DFT results

hexagonal SrIr2In9 in P6/mmm, #191 / r2SCAN meta-GGA / formation energy -0.34 eV per atom
FeSi2 in Cmce / r2SCAN meta-GGA / static dielectric constant 39.2; vs measured: static permittivity 31 (β, direct measurement)
orthorhombic NaRhPb2 in Cmcm, #63 / r2SCAN meta-GGA / density 9.45 g/cm³ / energy above competing phases 50 meV/atom / cohesive energy 3.21 eV/atom / states at Fermi level 0.51 per eV per atom
monoclinic YAgSnS3 in P21/m, #11 / r2SCAN meta-GGA / hole mass (along b) 0.50 m_e / hole mass (at 17° from the normal to the bc plane) 1.1 m_e / hole mass (at 17° from c) 1.3 m_e
Na2LiTlI4 in Cmmm, +1% biaxial strain in the (010) plane, other dimensions held / DFT (PBEsol) / lowest optical phonon at the zone centre (negative if imaginary) 31.53 cm⁻¹ / mean electronic relative permittivity 4.364 / long-wavelength refractive index (mean over directions) 2.089
monoclinic Mg10TiSnO8(BO3)4 in C2/m, #12 / r2SCAN meta-GGA / electron mass (along b) 32 m_e
triclinic C22H26N4O2S2 in P-1, #2 / r²SCAN+rVV10 / distance to the next valence band 0.22 eV
orthorhombic V4Ge2C in Pbam, #55 / r2SCAN meta-GGA / resistivity times mean free path along worst axis 27.5 ×10⁻¹⁶ Ω m²
Y6BiSb3As2 in C2/m / r²SCAN+rVV10 / formation energy -1.47 eV per atom
monoclinic AgMnInTe3 in Cm, #8 / HSE06 hybrid DFT / calculated least direct gap 1.36 eV / calculated band gap with spin-orbit coupling 1.29 eV
rhombohedral BiGa3(BO3)4 in R32, #155, temp. 600 K / r2SCAN meta-GGA / cubic forces at classical thermal displacements percent of harmonic 18 / four phonon percent of heat carrying phonons scattering 13 / tunnelling percent of conductivity 24
trigonal SrCaCu2Ge2 in P-3m1, #164 / r2SCAN meta-GGA / states at the Fermi level per eV per atom of its element (Sr 4d) 0.43 / states at the Fermi level per eV per atom of its element (Ca 3d) 0.40 / states at the Fermi level per eV per atom of its element (Cu 3d) 0.24 / states at the Fermi level per eV per atom of its element (Ge 4s) 0.020 / states at the Fermi level per eV per atom of its element (Ge 4p) 1.09